WO3 (P4/nmm), (101) surface, ending in half a plane of O over O; r²SCAN; direction-averaged surface stress (tensile positive): -0.5 N/m